monoclinic strontium cerium manganese oxide (Sr₂CeMnO₆) [P2₁/c, #14]
functional: r2SCAN+U
Ce 5d orbital occupancy per atom: 1.6
barycentre of the filled part of the Ce 5d band referenced to the valence band edge Ev: -2.50 eV
Ce 4f orbital occupancy per atom: 0.9
barycentre of the filled part of the Ce 4f band referenced to the valence band edge Ev: -1.16 eV
Mn 3d orbital occupancy per atom: 4.7
barycentre of the filled part of the Mn 3d band referenced to the valence band edge Ev: -3.35 eV

cubic rubidium lithium copper chloride (Rb₂LiCuCl₆) [Fm-3m, #225]
functional: r2SCAN
Rb 4p orbital occupancy per atom: 6.0
barycentre of the filled part of the Rb 4p band referenced to the valence band edge Ev: -8.50 eV
Cu 3d orbital occupancy per atom: 9.1
barycentre of the filled part of the Cu 3d band referenced to the valence band edge Ev: -3.34 eV
Cl 3p orbital occupancy per atom: 5.6
barycentre of the filled part of the Cl 3p band referenced to the valence band edge Ev: -1.47 eV

hexagonal intermetallic Mg₃Pd₂AgIn₃ [P-62m, #189]
functional: r2SCAN
In 5p orbital occupancy per atom: 2.7
normalized first moment of the occupied In 5p projected density of states about EF: -3.06 eV

rhombohedral zirconium oxide (Zr₃O) [R32, #155]
functional: r2SCAN
Zr 4d orbital occupancy per atom: 2.9
normalized first moment of the occupied Zr 4d projected density of states about EF: -1.64 eV
O 2p orbital occupancy per atom: 4.8
normalized first moment of the occupied O 2p projected density of states about EF: -7.04 eV

orthorhombic intermetallic LaFe₄Al [Cmmm, #65]
functional: r2SCAN
La 5d orbital occupancy per atom: 2.5
normalized first moment of the occupied La 5d projected density of states about EF: -2.34 eV
La 4f orbital occupancy per atom: 0.2
normalized first moment of the occupied La 4f projected density of states about EF: -1.61 eV
Fe 3d orbital occupancy per atom: 6.7
normalized first moment of the occupied Fe 3d projected density of states about EF: -2.41 eV

Ti3MoC3 [Cmcm]
functional: r2SCAN
Ti 3d orbital occupancy per atom: 2.8
normalized first moment of the occupied Ti 3d projected density of states about EF: -3.09 eV
Mo 4d orbital occupancy per atom: 5.0
normalized first moment of the occupied Mo 4d projected density of states about EF: -2.70 eV
C 2p orbital occupancy per atom: 3.3
normalized first moment of the occupied C 2p projected density of states about EF: -3.63 eV

VFeRh2 [P4/mmm]
functional: r2SCAN
V 3d orbital occupancy per atom: 3.8
normalized first moment of the occupied V 3d projected density of states about EF: -2.21 eV
Fe 3d orbital occupancy per atom: 6.5
normalized first moment of the occupied Fe 3d projected density of states about EF: -3.24 eV
Rh 4d orbital occupancy per atom: 8.3
normalized first moment of the occupied Rh 4d projected density of states about EF: -2.93 eV

orthorhombic cesium mercury tin selenide (Cs₂HgSn₃Se₈) [P2₁2₁2₁, #19]
functional: r2SCAN+rVV10
Cs 5p orbital occupancy per atom: 6.0
barycentre of the filled part of the Cs 5p band referenced to the valence band edge Ev: -7.85 eV
Hg 5d orbital occupancy per atom: 10
barycentre of the filled part of the Hg 5d band referenced to the valence band edge Ev: -5.99 eV
Sn 5s orbital occupancy per atom: 1.3
barycentre of the filled part of the Sn 5s band referenced to the valence band edge Ev: -7.71 eV

La3ZnIn3 [C2/m]
functional: r2SCAN
La 5d orbital occupancy per atom: 2.1
normalized first moment of the occupied La 5d projected density of states about EF: -1.51 eV
La 4f orbital occupancy per atom: 0.1
normalized first moment of the occupied La 4f projected density of states about EF: -0.94 eV
Zn 3d orbital occupancy per atom: 9.9
normalized first moment of the occupied Zn 3d projected density of states about EF: -7.20 eV

La3RhPd2 [Cmmm]
functional: r2SCAN
La 5d orbital occupancy per atom: 2.1
normalized first moment of the occupied La 5d projected density of states about EF: -2.46 eV
La 4f orbital occupancy per atom: 0.2
normalized first moment of the occupied La 4f projected density of states about EF: -2.16 eV
Rh 4d orbital occupancy per atom: 8.4
normalized first moment of the occupied Rh 4d projected density of states about EF: -2.32 eV

tetragonal intermetallic Ca₂Pt₄InGa₃ [P-4m2, #115]
functional: r2SCAN
Pt 5d orbital occupancy per atom: 9.1
normalized first moment of the occupied Pt 5d projected density of states about EF: -3.60 eV
In 5s orbital occupancy per atom: 1.1
normalized first moment of the occupied In 5s projected density of states about EF: -6.19 eV
In 5p orbital occupancy per atom: 2.2
normalized first moment of the occupied In 5p projected density of states about EF: -3.88 eV

tetragonal intermetallic Rh₄IrZn₅ [P4/mmm, #123]
functional: r2SCAN
Rh 4d orbital occupancy per atom: 8.7
normalized first moment of the occupied Rh 4d projected density of states about EF: -1.91 eV
Ir 5d orbital occupancy per atom: 8.4
normalized first moment of the occupied Ir 5d projected density of states about EF: -2.24 eV
Zn 3d orbital occupancy per atom: 10
normalized first moment of the occupied Zn 3d projected density of states about EF: -6.70 eV

VWMn2 [P4/mmm]
functional: r2SCAN
V 3d orbital occupancy per atom: 3.9
normalized first moment of the occupied V 3d projected density of states about EF: -2.12 eV
W 5d orbital occupancy per atom: 5.1
normalized first moment of the occupied W 5d projected density of states about EF: -2.80 eV
Mn 3d orbital occupancy per atom: 5.8
normalized first moment of the occupied Mn 3d projected density of states about EF: -2.44 eV

tetragonal intermetallic MgAg₂Zn [P4/mmm, #123]
functional: r2SCAN
Ag 4d orbital occupancy per atom: 9.9
normalized first moment of the occupied Ag 4d projected density of states about EF: -5.40 eV
Zn 3d orbital occupancy per atom: 10
normalized first moment of the occupied Zn 3d projected density of states about EF: -7.68 eV

cubic intermetallic Zr₆Ir₇Ga₁₆ [Fm-3m, #225]
functional: r2SCAN
Zr 4d orbital occupancy per atom: 3.1
normalized first moment of the occupied Zr 4d projected density of states about EF: -2.03 eV
Ir 5d orbital occupancy per atom: 8.1
normalized first moment of the occupied Ir 5d projected density of states about EF: -3.05 eV
Ga 4s orbital occupancy per atom: 1.0
normalized first moment of the occupied Ga 4s projected density of states about EF: -7.33 eV

triclinic C₁₀H₂F₄O₂S [P-1, #2]
functional: r2SCAN+rVV10
S 3p orbital occupancy per atom: 3.7
barycentre of the filled part of the S 3p band referenced to the valence band edge Ev: -3.78 eV
F 2p orbital occupancy per atom: 5.1
barycentre of the filled part of the F 2p band referenced to the valence band edge Ev: -6.86 eV

triclinic C₄H₆N₂O₄S [P-1, #2]
functional: r2SCAN+rVV10
N 2p orbital occupancy per atom: 3.4
barycentre of the filled part of the N 2p band referenced to the valence band edge Ev: -5.45 eV
S 3p orbital occupancy per atom: 1.3
barycentre of the filled part of the S 3p band referenced to the valence band edge Ev: -5.88 eV

monoclinic intermetallic Y₃Ni₃Ga₈ [Cm, #8]
functional: r2SCAN
Y 4d orbital occupancy per atom: 2.2
normalized first moment of the occupied Y 4d projected density of states about EF: -2.52 eV
Ni 3d orbital occupancy per atom: 8.9
normalized first moment of the occupied Ni 3d projected density of states about EF: -1.99 eV
Ga 4s orbital occupancy per atom: 1.1
normalized first moment of the occupied Ga 4s projected density of states about EF: -6.53 eV

monoclinic RbPaAt₆ [C2/m, #12]
functional: r2SCAN+rVV10
At 6p orbital occupancy per atom: 5.1
barycentre of the filled part of the At 6p band referenced to the valence band edge Ev: -1.71 eV

triclinic chromium thiophosphate [P-1, #2]
functional: r2SCAN+rVV10
Cr 3d orbital occupancy per atom: 4.7
barycentre of the filled part of the Cr 3d band referenced to the valence band edge Ev: -2.08 eV
P 3p orbital occupancy per atom: 2.8
S 3p orbital occupancy per atom: 4.5
barycentre of the filled part of the S 3p band referenced to the valence band edge Ev: -2.94 eV

tetragonal lanthanum palladium antimonide (La₂Pd₂Sb) [P4/mbm, #127]
functional: r2SCAN
Sb 5s orbital occupancy per atom: 1.6
normalized first moment of the occupied Sb 5s projected density of states about EF: -9.48 eV
Sb 5p orbital occupancy per atom: 3.6
normalized first moment of the occupied Sb 5p projected density of states about EF: -2.67 eV

FeCoNi3 [Cmcm]
functional: r2SCAN
Fe 3d orbital occupancy per atom: 6.6
normalized first moment of the occupied Fe 3d projected density of states about EF: -3.42 eV
Co 3d orbital occupancy per atom: 7.7
normalized first moment of the occupied Co 3d projected density of states about EF: -2.87 eV
Ni 3d orbital occupancy per atom: 8.8
normalized first moment of the occupied Ni 3d projected density of states about EF: -2.39 eV

Hf2MoGa [P4/mmm]
functional: r2SCAN
Ga 4p orbital occupancy per atom: 2.5
normalized first moment of the occupied Ga 4p projected density of states about EF: -2.53 eV

cubic intermetallic TiCu₄Sn [F-43m, #216]
functional: r2SCAN
Sn 5p orbital occupancy per atom: 3.4
normalized first moment of the occupied Sn 5p projected density of states about EF: -3.92 eV